According to r²SCAN, Mg3Ni9C2P in P-3m1 has an unscreened plasma frequency of 2.86 eV, an rms electron group velocity at EF of 2.95 ×10⁵ m/s, a ρ·λ of 19.3 ×10⁻¹⁶ Ω m², a lowest plasma frequency ωp of 2.49 eV, a ħω_p (max) of 3.02 eV and a ρ0λ along the best axis of 16.6 ×10⁻¹⁶ Ω m².
At the r²SCAN level, tetragonal TiCu2Au3 in #123 shows an unscreened plasma frequency of 5.86 eV, an rms electron group velocity at EF of 6.62 ×10⁵ m/s, a ρ·λ of 10.1 ×10⁻¹⁶ Ω m², a lowest plasma frequency ωp of 5.03 eV, a ħω_p (max) of 6.23 eV and a ρ0λ along the best axis of 9.06 ×10⁻¹⁶ Ω m².
According to r²SCAN, tetragonal Hf2Co2Pt in #127 has an unscreened plasma frequency of 3.70 eV, an rms electron group velocity at EF of 3.61 ×10⁵ m/s, a ρ·λ of 13.9 ×10⁻¹⁶ Ω m², a lowest plasma frequency ωp of 3.68 eV, a ħω_p (max) of 3.73 eV and a ρ0λ along the best axis of 13.3 ×10⁻¹⁶ Ω m².
At the r²SCAN level, orthorhombic Y3Pd4Sn4 in #71 shows an unscreened plasma frequency of 3.61 eV, an rms electron group velocity at EF of 4.99 ×10⁵ m/s, a ρ·λ of 20.2 ×10⁻¹⁶ Ω m², a lowest plasma frequency ωp of 2.00 eV, a ħω_p (max) of 4.84 eV and a ρ0λ along the best axis of 12.2 ×10⁻¹⁶ Ω m².